Compound & Symmetry & Theory & Cell volume V (Z = 1) [Å³] & Volume per atom [Å³] \\
\hline
Sr7GdMn8Se8O48 & P1 & r²SCAN+U & 897.1 & 12.46 \\